Computed values

| formula | symmetry | method | remark | result |
|---|---|---|---|---|
| Mn5Cu2Si4O14 | P-1 | PBE+U | - | conventional cell volume (Z = 1) 308.5 Å³; volume per atom 12.34 Å³ |
| Ir3La2Li | R-3m | GGA-PBE | - | conventional cell volume (hexagonal axes) 341.3 Å³; number of atoms in the cell 18 |
| Al4Pt3NiSr2 | P-4m2 | r2SCAN meta-GGA | - | conventional cell volume 193.2 Å³; number of formula units Z 1 |
| YSc2InN4 | R3m | GGA-PBE | - | conventional cell volume (hexagonal axes, Z = 3) 304.7 Å³ |
| ZrLaSb | I4/mmm | r2SCAN+rVV10 | - | conventional cell volume 335.3 Å³; number of atoms in the cell 12; volume per atom 27.94 Å³ |
| CdBaS2O8 | R-3 | MACE-MPA-0 (machine-learned potential) | - | conventional cell volume (hexagonal axes, Z = 3) 513.3 Å³ |
| LaPdZnPb2 | I-4m2 | optB88-vdW | - | conventional cell volume (10 atoms) 259.0 Å³; volume per atom 25.90 Å³ |
| Pb3Sr | Pm-3m | r2SCAN meta-GGA | - | conventional cell volume (4 atoms) 126.1 Å³ |
| niobium gallium carbide | R3m | r2SCAN+SOC | - | conventional cell volume (hexagonal axes, Z = 3) 172.8 Å³ |
| Au2RbPTe4 | I222 | rev-vdW-DF2 | doubtful: it relaxed to a cell whose proportions differ from the given one's by over 8% | conventional cell volume 546.0 Å³; number of formula units Z 2 |
| Mo4Ta | P-1 | PET-MAD-S 1.6 (machine-learned potential) | - | conventional cell volume (Z = 1) 80.78 Å³ |
| MgAgAs-type PtTiGe | - | PET-OMAD-S (machine-learned potential) | - | conventional cell volume 207.2 Å³; number of atoms in the cell 12; volume per atom 17.27 Å³ |
| B2PSb | P3m1 | GGA-PBEsol | - | conventional cell volume (4 atoms) 58.55 Å³ |
| ordered Cs0.25K0.25Rb0.5LiTe | I4mm | GGA-PBEsol | - | conventional cell volume (24 atoms) 755.9 Å³ |
| ordered InP0.5As0.5 | Pmn21 | GGA-PBEsol | - | conventional cell volume (8 atoms) 214.0 Å³ |
| Al2CaSi2 | P-3m1 | r2SCAN meta-GGA | - | conventional cell volume 105.2 Å³; number of formula units Z 1 |